Simulation summary

IrIn3 in I4/mmm, no. 139 was studied in r²SCAN, where its unit cell volume equals 373.0 Å³ and its number of formula units Z equals 4.
Within PET-OMAD-S (machine-learned potential), NbRh in P2_1/m, no. 11 is found to have a cell volume of 61.90 Å³ and a number of formula units Z of 2.
K2NiPt2S4 in Fmmm was studied in r2SCAN+rVV10, where its unit-cell volume (36 atoms) equals 807.8 Å³.
ScTiAl4 in F-43m, no. 216 was studied in MS1, where its cell volume (Z = 4) equals 410.7 Å³.
Within GGA-PBEsol, MgTiS3 in Cm, no. 8 is found to have a conventional cell volume of 386.0 Å³ and a number of formula units Z of 4.
Within PET-MAD-S 1.6+D3(BJ) (machine-learned potential), SnS2 in R-3m, no. 166 is found to have a volume of the unit cell (hexagonal axes, 27 atoms) of 619.1 Å³.
ordered Nb0.4Ta0.6 in C2/m, no. 12 was studied in r2SCAN+SOC, where its unit-cell volume equals 180.4 Å³ and its number of atoms in the cell equals 10.
U4ReOsAl6 in P-3m1, no. 164 was studied in SevenNet-l3i5 (machine-learned potential), where its unit cell volume equals 218.5 Å³ and its number of atoms in the cell equals 12.
Within r2SCAN+rVV10, Ag5Zn3 in P2/m is found to have a unit cell volume of 125.8 Å³ and a number of atoms in the cell of 8.
Within GGA-PBEsol, Cu2GeTe3 in Cm is found to have a unit cell volume of 314.1 Å³, a number of formula units Z of 2 and a volume per atom of 26.17 Å³.
Within PET-MAD-S 1.6 (machine-learned potential), Sr2NF in R-3m, no. 166 is found to have a cell volume V (hexagonal axes, Z = 3) of 228.7 Å³.
Ta3NbV in C2/m was studied in GGA-PBEsol, where its cell volume V equals 334.8 Å³ and its number of formula units Z equals 4.
MgZn2O3 in I-4m2, no. 119 was studied in GGA-PBEsol, where its unit-cell volume equals 142.2 Å³ and its number of formula units Z equals 2.
Within r²SCAN, Hf4IrAs in P4/mcc is found to have a volume of the unit cell of 233.6 Å³ and a number of atoms in the cell of 12.
6R-PbI2 in R-3m was studied in r2SCAN+rVV10, where its conventional cell volume (hexagonal axes, 9 atoms) equals 383.4 Å³.
Sr2PdO3 in Immm was studied in HSE, where its unit cell volume equals 180.2 Å³, its number of formula units Z equals 2 and its volume per atom equals 15.02 Å³.
Be2Ni3O8 in R-3m, no. 166 was studied in r2SCAN+U+rVV10, where its unit cell volume (hexagonal axes, 39 atoms) equals 321.0 Å³.
Within HISS, TiNiCuAl in P6_3mc, no. 186 is found to have a volume of the unit cell of 106.6 Å³ and a number of formula units Z of 2.
PtAl3 in Pm-3m, no. 221 was studied in EAM (force field), where its cell volume V equals 61.62 Å³ and its number of formula units Z equals 1.
Within DFT-LDA, LiSi2N3 in Cmc2_1, no. 36 is found to have a cell volume of 228.8 Å³ and a number of atoms in the cell of 24.
Ti3ZrIn2C2 in P-3m1 was studied in PET-OMAD-S (machine-learned potential), where its cell volume (16 atoms) equals 247.2 Å³.
HfW in P21/m was studied in GGA-PBEsol, where its unit cell volume (Z = 2) equals 71.81 Å³.
Within r2SCAN+SOC, Rb2Sb2STe2Se in P1 is found to have a cell volume of 317.4 Å³ and a number of formula units Z of 1.
Within r²SCAN, Sr2Pd6AlP in R-3m, no. 166 is found to have a cell volume (hexagonal axes) of 610.2 Å³, a number of formula units Z of 3 and a volume per atom of 20.34 Å³.
MgBe4SSe4 in R3m, no. 160 was studied in HSE, where its conventional cell volume (hexagonal axes) equals 542.5 Å³ and its number of atoms in the cell equals 30.
SrSc2IrO6 in P6_3/m, no. 176 was studied in r²SCAN, where its volume of the unit cell (60 atoms) equals 785.4 Å³.
Within optB86b-vdW, argyrodite-type Ag7AsS6 is found to have a unit-cell volume (Z = 4) of 1141 Å³.
ZnLaPt2Al2 in P-3m1, no. 164 was studied in r2SCAN+SOC, where its volume of the unit cell (Z = 1) equals 113.7 Å³.
GeSi5C5Sn in P3m1, no. 156 was studied in GGA-PBEsol, where its unit cell volume (12 atoms) equals 151.3 Å³ and its volume per atom equals 12.61 Å³.
Within PET-OMat-S (machine-learned potential), MgHgSn2As3P in P1 is found to have a unit cell volume (8 atoms) of 226.7 Å³.
Within HSE, hexagonal YPdAl in P-62m, no. 189 is found to have a unit cell volume (Z = 3) of 179.1 Å³.
Au3Sb in Pmmn, no. 59 was studied in PET-OMat-S (machine-learned potential), where its unit cell volume (8 atoms) equals 162.1 Å³.